First-principles data

According to r2SCAN+rVV10, CuGa2Se3Cl (space group No. 8) has a volume of the unit cell of 329.7 Å³ and a number of atoms in the cell of 14. At the LDA level, LaMoN3 (space group No. 26) (remark: doubtful: it relaxed to a cell whose proportions differ from the given one's by over 8%) shows a volume of the unit cell (10 atoms) of 124.8 Å³. At the MACE-MPA-0 (machine-learned potential) level, NbWCr2N2 (space group No. 129) shows a volume of the unit cell of 131.7 Å³ and a number of formula units Z of 2. According to MACE-MPA-0 (machine-learned potential), Ti3Ru3IrPt2Sn3 (space group No. 44) has a volume of the unit cell (Z = 2) of 381.6 Å³. According to SCAN, Pt2AgSn (space group No. 225) has a volume of the unit cell (Z = 4) of 266.3 Å³. At the LDA level, Ti6NiAl (space group No. 200) shows a volume of the unit cell (8 atoms) of 117.5 Å³. At the LDA level, Pt7Pd (space group Fm-3m) shows a volume of the unit cell of 472.0 Å³ and a number of atoms in the cell of 32. At the r2SCAN level, MgNb2Si (space group No. 100) shows a volume of the unit cell of 868.8 Å³ and a number of atoms in the cell of 48. At the SevenNet-l3i5 (machine-learned potential) level, In3Ga2As5 (space group C2) shows a volume of the unit cell of 544.6 Å³, a number of atoms in the cell of 20 and a volume per atom of 27.23 Å³. At the r2SCAN level, Hf4Ge3C (space group Pm-3m) shows a volume of the unit cell of 143.9 Å³ and a number of formula units Z of 1. According to PET-OMat-S (machine-learned potential), Ti7W5 (space group No. 65) has a volume of the unit cell of 397.6 Å³, a number of atoms in the cell of 24 and a volume per atom of 16.57 Å³. At the r2SCAN level, Rh4Zr3Te4 (space group I-42m) shows a volume of the unit cell of 495.0 Å³ and a number of atoms in the cell of 22. At the r2SCAN+rVV10 level, β-cuprous mercuric iodide (space group No. 121) shows a volume of the unit cell of 449.0 Å³, a number of formula units Z of 2 and a volume per atom of 32.07 Å³. At the r2SCAN level, Ga2Al2P3Sb (space group No. 5) shows a volume of the unit cell of 357.3 Å³ and a number of formula units Z of 2. At the PBE level, MoRu (space group No. 123) shows a volume of the unit cell (Z = 1) of 29.93 Å³. At the HSE06 level, ScCu2In3 (space group No. 191) shows a volume of the unit cell of 120.2 Å³, a number of atoms in the cell of 6 and a volume per atom of 20.03 Å³.